Calculations on Ge1 O8 Sn2 Ti1 (space group P-1, #2) with rigid-ion Morse (force field) yield a volume of the unit cell of 130.8 Å³ and a number of atoms in the cell of 12.

With r2SCAN, we obtain for C1 Ca1 Ru1 (space group P4/nmm, #129) a volume of the unit cell of 114.3 Å³ and a number of atoms in the cell of 6.

Calculations on C3H5AuFN (space group P21/m) with rVV10 yield a volume of the unit cell (Z = 2) of 232.1 Å³ and a volume per atom of 10.55 Å³.

With PBEsol, we obtain for Pt3Si (space group C2/m) a volume of the unit cell (16 atoms) of 233.5 Å³.

Calculations on Fe (space group Fm-3m, #225) with LDA (remark: doubtful) yield a volume of the unit cell (4 atoms) of 38.64 Å³.

With vdW-DF2, we obtain for Ti4SiC2As (space group P-6m2) a volume of the unit cell of 112.1 Å³ and a number of atoms in the cell of 8.

With AM05, we obtain for RhGe (space group F-43m) a volume of the unit cell of 160.9 Å³, a number of atoms in the cell of 8 and a volume per atom of 20.11 Å³.

With PBEsol, we obtain for Fr2 H6 Hf1 (space group P-3m1, #164) a volume of the unit cell of 173.0 Å³ and a number of atoms in the cell of 9.

Calculations on Ag1 Al1 Se2 (space group P6_3/mmc, #194) with PBEsol yield a volume of the unit cell (8 atoms) of 182.0 Å³.

Calculations on Co1 Fe4 Ir1 Si2 (space group P-4m2, #115) with PET-OMat-S (machine-learned potential) yield a volume of the unit cell of 93.69 Å³ and a number of atoms in the cell of 8.

With r2SCAN+U, we obtain for O6 V1 Y3 (space group R-3, #148) a volume of the unit cell (hexagonal axes, 60 atoms) of 816.0 Å³.

With r2SCAN+D4, we obtain for rock-salt KCl (space group Fm-3m, #225) a volume of the unit cell (Z = 4) of 246.0 Å³ and a volume per atom of 30.75 Å³.

With r2SCAN, we obtain for Nb4Mn6BeZn (space group P-3m1) a volume of the unit cell of 171.4 Å³ and a number of atoms in the cell of 12.

With HSE06, we obtain for WTaCu2 (space group P-6m2) a volume of the unit cell (Z = 1) of 59.25 Å³ and a volume per atom of 14.81 Å³.

Calculations on Be3 F9 Ni1 Rb1 (space group P-6c2, #188) with PBE+U yield a volume of the unit cell (Z = 2) of 383.9 Å³.

Calculations on MoFe2ScN (space group P4/mmm) with TM yield a volume of the unit cell (Z = 1) of 62.68 Å³.